Calculated properties

Q: What does r2SCAN+rVV10 give for SbScSe3 (No. 11)?
A: The me* is 0.81 m_0.

Q: What does AK13 give for Au2S4SnZn (No. 121) (remark: doubtful: the gap is so narrow that the bands may be inverted)?
A: The me* is 0.09 m_0.